Simulation summary

Mg₂CdZn₂Te₅ (No. 119), hydrogen interstitial, in the growth that favours it most by r²SCAN+rVV10 with HSE06 band edges -> formation energy with the Fermi level at midgap 1.89 eV
BaSr₂AlO₄F (No. 140), magnesium atom occupying an aluminum lattice site, in the growth that favours it most by r²SCAN with HSE06 band edges (remark: further charges may be stable) -> formation energy with the Fermi level at midgap -0.62 eV